r2SCAN meta-GGA gives Rh4Ge3Sb (space group Pm) a nearest-neighbour bond length d(Rh–Ge) of 2.44 Å and a nearest-neighbour bond length d(Rh–Sb) of 2.58 Å.

r2SCAN meta-GGA gives Al on Hf's site next to S on O's site in monoclinic HfO2 (space group P21/c) (remark: a level of Al_Hf–S_O may be missing) a (3+/−) transition level above the valence band of 1.59 eV.

r2SCAN meta-GGA predicts that Sc4GeAs2S (space group P2/m) has a N_3d(EF) of Sc in states/(eV·Sc atom) of 0.18, a N_4s(EF) of Ge in states/(eV·Ge atom) of 0.001, a N_4p(EF) of Ge in states/(eV·Ge atom) of 0.23, a N_4s(EF) of As in states/(eV·As atom) of 0.001, a N_4p(EF) of As in states/(eV·As atom) of 0.077 and a N_3p(EF) of S in states/(eV·S atom) of 0.025.

r2SCAN with HSE06 band edges predicts that O_{i} in Sr2Bi2O7 (space group Imma) has a (2+/+) double donor level above the valence band of 0.29 eV, a (2+/+) double donor level below the conduction band of 1.38 eV, a (+/0) donor level above the valence band of 1.03 eV and a (+/0) donor level below the conduction band of 0.64 eV.

r2SCAN meta-GGA gives Nb6RhIr (space group Pm-3) a volume-normalised absorption cross-section of a small spherical particle in water over 400–700 nm of 9.2 μm²/μm³ and a volume-normalised absorption cross-section of a small spherical particle in water over 700–1350 nm of 2.8 μm²/μm³.

r2SCAN meta-GGA predicts that MgZnS2 (space group P-4m2) has a bulk modulus of 68 GPa.

r2SCAN+rVV10 shifted to the HSE06 gap gives Fr2KYCl6 (space group Fm-3m) a photon energy at which the direct absorption coefficient reaches 10 μm⁻¹ of 6.72 eV, an α at 589 nm (direct transitions only) of 0.00 per μm and an ideal solar cell efficiency for a 0.5 μm thick absorber with direct absorption only of 0.0 %.

HSE06 with r2SCAN's spin-orbit shift predicts that Bi2Se3 on phosphorene (remark: unreliable, as it has next to no gap) has a calculated band gap of phosphorene of 1.55 eV.

rev-vdW-DF2 predicts that Hf3Ta3W2C8 (space group P2/m) has a DOS within ~0.4 eV of EF of 0.305 states/eV per atom.

r2SCAN meta-GGA predicts that Ir4Ga3Al (space group P4/mmm) has an unscreened plasma energy of the conduction electrons of 4.30 eV, a lowest principal unscreened plasma frequency of 4.11 eV, a lowest plasmon excitation energy of 20.00 eV, a solar absorptance of an opaque sample of 47 %, a daylight transmittance of a 10 nm film of 30 % and a hyperbolic window width of 0.00 eV.

r2SCAN meta-GGA predicts that La2FeSn4 (space group Amm2) has a density of states at the Fermi energy of 0.44 per eV per atom.

r2SCAN meta-GGA gives the (100) surface of CaB2O4 (space group P21) (another cut) a surface energy of 0.8 J m-2.

r2SCAN meta-GGA gives the (011) surface of CuPSe (space group Pnma) (ending in CuP over Se) a mean tensile surface stress (τ11 + τ22)/2 of 0.8 N/m.

r2SCAN meta-GGA predicts that BaCa2La (space group R3m) has a resistivity–mean free path product along the worst axis of 300 ×10⁻¹⁶ Ω m² and a transport spin polarisation of -35 %.

r2SCAN meta-GGA gives Rh2TiAl (space group Fm-3m) a density of states at the Fermi energy of 0.72 per eV per atom.

r2SCAN meta-GGA predicts that Zr8C4N4H (space group Imm2) (no spin) has a crystallographic density Dx of 6.81 g/cc, a cohesive energy of 7.07 eV per atom and an electronic DOS g(EF) of 0.246 per eV per atom.

HSE06 hybrid DFT gives HoB2C2 (space group P4/mbm) a thermoelectric power of the undoped crystal at 300 K of -5 uV/K, a thermoelectric power of the undoped crystal at 600 K of -9 uV/K and a thermoelectric power of the undoped crystal at 900 K of -12 uV/K.

DFT-LDA gives Mn2Pd3 (space group I4/mmm) (spins up-up-down) a total magnetic moment per atom of 0.6 μB/atom.

MACE-MPA-0 (machine-learned potential) gives cesium tungstate (Cs2WO4) (space group I-42m) a lowest zone-centre optic mode frequency (negative when imaginary) of 30.35 cm-1.

r2SCAN meta-GGA predicts that NiAuZn6 (space group P4/mmm) has a bulk modulus of 125 GPa.

r2SCAN+U predicts that a (0 0 1)-oriented Nb9MoO25 surface (space group C2) (outermost layer O, subsurface O) has an E_vac − EF of 8.6 eV.

r2SCAN+rVV10 with HSE06 band edges predicts that Al_{Ge} in stannite Ag2CdGeSe4 (in the growth that favours it most) has a formation energy (charge 0, Fermi level at VBM) of 0.76 eV and a formation energy (charge -1, Fermi level at VBM) of 0.81 eV.

r2SCAN+rVV10 shifted to the HSE06 gap predicts that BaAg2Pa2S7 (space group I4/mmm) has a real part of the refractive index at 589 nm with the electric field perpendicular to c of 3.54 and a refractive index n in the crystallographic c direction at λ = 589 nm of 3.96.

r2SCAN+rVV10 predicts that C8H18I4Si2 (space group P-1) has an effective hole mass along a direction tilted 12° from the normal to the a–b plane of 0.80 m₀, a hole mass 10° off the a-axis of 1.4 m₀ and a hole effective mass at 12° from the normal to the ac plane of 3.1 m₀.

r2SCAN+U predicts that mullite-type Bi2Fe4O9 has an elastic modulus c44 of 54.4 GPa, an elastic modulus c55 of 39.4 GPa and an elastic modulus c66 of 63.5 GPa.

r2SCAN meta-GGA predicts that LiBiAs2O7 (space group C2) has an average electron effective mass of 0.96 m₀.

r2SCAN meta-GGA gives NiAs-type barium oxide a ⟨ε_static⟩ of 24.5, a mean polar optical phonon energy of 50 meV and an average phonon energy ⟨ħω⟩ of 21 meV. In the lab, BaO (Fm-3m) shows a static permittivity of 34 (298 K).

r2SCAN with HSE06 band edges predicts that Ge_{N} in Ca4GeN4 (space group P21/c) (site 4e at 0.4 0.52 0.61) (remark: further charges may be stable) has a (3+/2+) triple donor level below the conduction band of 2.31 eV, a (2+/+) double donor level above the valence band of 0.64 eV, a (2+/+) double donor level below the conduction band of 1.81 eV, a (+/0) donor level above the valence band of 1.10 eV and a (+/0) donor level below the conduction band of 1.36 eV.

r2SCAN and r2SCAN+rVV10 predicts that Pb7SnTe8 (space group Fm-3m) has a high-frequency dielectric constant ε∞ of 25.5, a refractive index n of 5.05, a birefringence of 0.000, an optical reflectivity at photon energies below Eg of 0.448, an electronic contribution to the polarizability of 115 Å³ per formula unit and a largest ωLO among the polar modes of 120 cm-1.

r2SCAN+U predicts that CdFeSnO4 (space group Imma) has a Cd 4d electron count per atom (filled states) of 9.9, a Cd 4d-band center vs. EF (occupied states) of -8.22 eV, a Fe 3d electron count per atom (filled states) of 6.1, a Fe 3d-band center vs. EF (occupied states) of -3.34 eV, a Sn 5s electron count per atom (filled states) of 0.7 and a Sn 5s-band center vs. EF (occupied states) of -8.03 eV.

r2SCAN shifted to the HSE06 gap predicts that Ca3PtP2 (space group Pnma) has a refractive index na at 589 nm of 3.79, a refractive index n along [010] at λ = 589 nm of 2.80 and a refractive index n in the crystallographic c direction at λ = 589 nm of 3.65.

r2SCAN+rVV10 predicts that hexagonal aluminum nitride (10-10)/rhombohedral gallium oxide (10-11), coincidence cell 2 has a work of separation per unit area of 2.57 J m-2, a shortest interatomic distance across the interface of 1.76 Å and an interface dipole barrier of -0.914 eV.